First-principles data

tetragonal BaRhIrAl2 (space group #119) by SG4 -> unit-cell volume (10 atoms) 200.6 Å³
Mo8CP3 (space group P422) by r2SCAN meta-GGA -> unit cell volume 162.5 Å³, number of formula units Z 1
tetragonal Sc5Bi4Te (space group #87) by GGA-PBEsol -> unit-cell volume 516.8 Å³, number of atoms in the cell 20
orthorhombic MoWAl4 (space group #65) by rev-vdW-DF2 -> unit cell volume 185.4 Å³, number of atoms in the cell 12, volume per atom 15.45 Å³
rock-salt TiC (space group Fm-3m) by GGA-PBEsol -> cell volume V 79.12 Å³, number of formula units Z 4
trigonal GeSi7C8 (space group #156) by r2SCAN+rVV10 -> unit cell volume (16 atoms) 167.8 Å³, volume per atom 10.49 Å³
orthorhombic Ho2NiSi (space group #38) by r2SCAN meta-GGA -> unit cell volume (8 atoms) 165.8 Å³, volume per atom 20.73 Å³
rhombohedral Mg3Hg4Se2Te5 (space group #160) by PET-MAD-S 1.6 (machine-learned potential) -> unit cell volume (hexagonal axes) 1372 Å³, number of formula units Z 3, volume per atom 32.67 Å³
tetragonal SrSnO3 (space group #140) by r2SCANh -> cell volume V 262.6 Å³, number of atoms in the cell 20, volume per atom 13.13 Å³
rhombohedral BaPdCuGa (space group #160) by r2SCAN meta-GGA -> volume of the conventional unit cell (hexagonal axes) 280.4 Å³, number of formula units Z 3
rhombohedral CdSe (space group #160) by PET-MAD-S 1.6 (machine-learned potential) -> cell volume (hexagonal axes, 18 atoms) 519.4 Å³, volume per atom 28.86 Å³
Ca2Rh3In (space group R-3m) by r2SCAN meta-GGA -> unit cell volume (hexagonal axes, 18 atoms) 344.2 Å³